* C₈H₈Ag₂N₆O₇S (space group Cc, No. 9): r2SCAN+rVV10 shifted to the HSE06 gap long-wavelength refractive index 1.85, high-frequency relative permittivity 3.44, index of refraction at 589 nm 1.93, static electronic birefringence 0.176, birefringence value (Δn) at λ = 589 nm 0.210, Abbe number 14
* TiRh3 (space group Pm-3m), Rh and Ti on each other's sites, charge: 0: r2SCAN close anti-site pair energy 1.84 eV